Computed values

Q: What does PET-OMat-S (machine-learned potential) give for AgCuMgZn₆ (Cm, No. 8)?
A: The unit cell volume (18 atoms) is 275.4 Å³ and the volume per atom is 15.30 Å³.

Task: estimate the r2SCAN meta-GGA result for BiCsNa₂ (Pmmn, No. 59).
Answer: cell volume V (Z = 2) 329.6 Å³

Task: estimate the OFR2 result for SrCoIn (Pnma).
Answer: volume of the unit cell (Z = 4) 268.7 Å³

Q: What does PBE+D3(BJ) give for arsenic tritelluride (C2/m, No. 12)?
A: The conventional cell volume is 549.0 Å³, the number of atoms in the cell is 20 and the volume per atom is 27.45 Å³.

Task: estimate the HSE06+D3 result for Fe2ScSbS5 (C2/m).
Answer: cell volume V (36 atoms) 669.2 Å³ and volume per atom 18.59 Å³

Task: estimate the OFR2 result for As₃SbY₄ (Cmmm, No. 65).
Answer: unit cell volume 403.0 Å³ and number of formula units Z 2

Task: estimate the DFT (PBEsol) result for C₅Ta₆ (C2/m, No. 12).
Answer: cell volume V (Z = 2) 260.1 Å³

Q: What does DFT (PBEsol) give for ordered AgGa₀.₅Al₀.₅S₂ (Ama2, No. 40)?
A: The volume of the conventional unit cell is 672.2 Å³ and the number of atoms in the cell is 32.

Q: What does r²SCAN+rVV10 give for GePb₂S₅Sb (Cmc2₁, No. 36)?
A: The unit cell volume is 863.3 Å³, the number of formula units Z is 4 and the volume per atom is 23.98 Å³.

Task: estimate the r²SCANh result for GaNO₂Zn₂ (Cmc2₁, No. 36).
Answer: cell volume 279.1 Å³, number of formula units Z 4 and volume per atom 11.63 Å³

Q: What does PET-MAD-S 1.6 (machine-learned potential) give for Cd₃S₃SeZn (P3m1, No. 156)?
A: The unit cell volume is 197.5 Å³, the number of formula units Z is 1 and the volume per atom is 24.69 Å³.

Task: estimate the PET-OMat-S+D3(BJ) (machine-learned potential) result for InTe (C2/m).
Answer: volume of the conventional unit cell 243.8 Å³, number of atoms in the cell 8 and volume per atom 30.47 Å³

Task: estimate the r2SCAN meta-GGA result for AsGaSi₂ (I-42d, No. 122).
Answer: volume of the conventional unit cell 343.4 Å³ and number of formula units Z 4

Task: estimate the GFN1-xTB (tight binding) result for Bi₂GeTe₄ (I-4m2, No. 119).
Answer: unit cell volume 409.3 Å³ and number of atoms in the cell 14

Q: What does vdW-DF2 give for CuCrO2 (R-3m)?
A: The cell volume V (hexagonal axes) is 141.7 Å³, the number of formula units Z is 3 and the volume per atom is 11.81 Å³.

Task: estimate the DFT (PBEsol) result for B₂LuRh₂ (I4/mmm, No. 139).
Answer: cell volume V (Z = 2) 123.5 Å³

Q: What does MACE-MPA-0 (machine-learned potential) give for KHTe (P21/m)?
A: The unit-cell volume is 188.3 Å³ and the number of atoms in the cell is 6.

Task: estimate the DFT-LDA result for Bi₂InSbSe₆ (R3m, No. 160).
Answer: unit cell volume (hexagonal axes, Z = 3) 797.7 Å³ and volume per atom 26.59 Å³

Q: What does r2SCAN meta-GGA give for PtSrZn₆ (P4/mmm, No. 123)?
A: The unit cell volume is 151.1 Å³ and the number of formula units Z is 1.

Q: What does r²SCAN+rVV10 give for PbMgAu2S4 (I-4)?
A: The unit cell volume is 383.7 Å³, the number of formula units Z is 2 and the volume per atom is 23.98 Å³.

Task: estimate the r2SCAN meta-GGA result for AlH₆LiNa₂ (P2₁/c, No. 14).
Answer: cell volume V 194.4 Å³, number of formula units Z 2 and volume per atom 9.720 Å³

Task: estimate the DFT (PBE) result for trigonal tellurium.
Answer: cell volume (3 atoms) 105.2 Å³

Task: estimate the r²SCAN+rVV10 result for AgCuMgSiTe4 (I-4).
Answer: volume of the unit cell (Z = 2) 464.0 Å³ and volume per atom 29.00 Å³

Q: What does PET-OMat-S (machine-learned potential) give for Mg₃N₄PbSr (Cm, No. 8)?
A: The unit cell volume is 271.5 Å³ and the number of formula units Z is 2.

Task: estimate the HSE06+D3 result for BrH₃O (R3m, No. 160).
Answer: volume of the unit cell (hexagonal axes) 205.6 Å³ and number of atoms in the cell 15

Task: estimate the r2SCAN meta-GGA result for Sc3InO2 (Pmmn).
Answer: volume of the unit cell (Z = 2) 215.8 Å³

Q: What does PBE+U give for HgO₇V₃ (R-3, No. 148)?
A: The conventional cell volume (hexagonal axes) is 898.3 Å³ and the number of formula units Z is 6.

Q: What does DFT (PBEsol) give for Al₂NbTaV₂ (Imm2, No. 44)?
A: The volume of the conventional unit cell is 182.2 Å³ and the number of formula units Z is 2.

Q: What does r2SCAN meta-GGA give for Al₄Ir₂LaRu (R-3m, No. 166)?
A: The unit cell volume (hexagonal axes, 24 atoms) is 416.4 Å³.

Q: What does DFT (PBE) give for Al₃BP₄ (P-43m, No. 215)?
A: The cell volume is 146.8 Å³ and the number of formula units Z is 1.

Task: estimate the DFT (PBE) result for Sc3Co4Ge4 (Immm).
Answer: volume of the conventional unit cell 330.9 Å³ and number of atoms in the cell 22

Q: What does PBE+D3(BJ) give for B₅N₆Sb (Amm2, No. 38)?
A: The volume of the unit cell is 252.5 Å³ and the number of atoms in the cell is 24.